r2SCAN predicts that In (Fm-3m) has an ε′(633 nm) of -41 and an optical dielectric constant (imaginary part, 633 nm) of 16.

r2SCAN+rVV10 gives zinc triflate (ZnC2S2O6F6) (R-3) a distance to the convex hull of 127 meV atom⁻¹, a cohesion energy of 4.29 eV per atom and a crystallographic density Dx of 2.88 g/cm3.

r2SCAN gives Ni5SnAs (P4/mmm) an average QTAIM charge of Ni of -0.05 e, an average QTAIM charge of Sn of 0.52 e and an average QTAIM charge of As of -0.26 e.

PBEsol predicts that MgZrRhCu (F-43m) has a room-temperature resistivity of 33 uOhm cm.